DFT results

rhombohedral Fe$_{2}$Sb$_{3}$ [R$\bar{3}$c] by AM05 (remark: other calculations of this phase find no net moment) -> magnetic moment 0.80 μB per formula unit